{"compound": "BaFeS2O8", "space_group": "P-3m1", "method": "DFT (r2SCAN)", "volume of the conventional unit cell (Z = 1) [Å³]": 173.4}
{"compound": "Li6BeO4", "space_group": "P42/nmc", "method": "DFT (r2SCAN)", "unit-cell volume (Z = 2) [Å³]": 170.7}
{"compound": "Pt3Se2Te4", "space_group": "Cm", "method": "DFT (PBE)", "cell volume V (18 atoms) [Å³]": 444.7}
{"compound": "C40 vanadium disilicide", "method": "DFT (r2SCAN)", "conventional cell volume (9 atoms) [Å³]": 112.4}
{"compound": "MoWS2Se2", "space_group": "No. 187", "method": "r²SCAN+D3(BJ)-ATM", "cell volume V [Å³]": 116.6, "number of formula units Z": 1, "volume per atom [Å³]": 19.44}
{"compound": "Zn3CaBa2", "space_group": "No. 65", "method": "DFT (r2SCAN)", "volume of the unit cell [Å³]": 732.0, "number of atoms in the cell": 24}
{"compound": "B2 RuTi", "method": "DFT (r2SCAN)", "conventional cell volume (2 atoms) [Å³]": 28.95, "volume per atom [Å³]": 14.47}
{"compound": "InKSe2", "space_group": "No. 15", "method": "r²SCAN+rVV10", "unit cell volume [Å³]": 2001, "number of atoms in the cell": 64}